Simulation summary

r2SCAN+rVV10 predicts that AcTaS4 (space group I41/amd) has a volume of the unit cell (Z = 4) of 714.0 Å³.
rev-vdW-DF2 gives tetragonal Pb₅CdSe₃S₃ (space group P4/mmm) a volume of the unit cell of 324.5 Å³, a number of formula units Z of 1 and a volume per atom of 27.04 Å³.
DFT-r2SCAN gives tetragonal YPd₂Ge₂ (space group I4/mmm) a volume of the unit cell of 182.1 Å³ and a number of atoms in the cell of 10.
DFT-PBEsol predicts that MoSi2-type Cr₂Al has a volume of the unit cell (Z = 2) of 73.24 Å³ and a volume per atom of 12.21 Å³.
DFT-PBE predicts that Pr3Zn11 (space group Immm) has a volume of the unit cell (28 atoms) of 569.8 Å³.
DFT-r2SCAN gives hexagonal CoNiP (space group P-62m) a volume of the unit cell of 94.77 Å³ and a number of formula units Z of 3.
DFT-PBEsol predicts that tetragonal AuCu₂ (space group I4₁/amd) has a volume of the unit cell of 319.5 Å³ and a number of atoms in the cell of 24.
DFT-r2SCAN predicts that pyrochlore Y₂Hf₂O₇ has a volume of the unit cell (Z = 8) of 1143 Å³.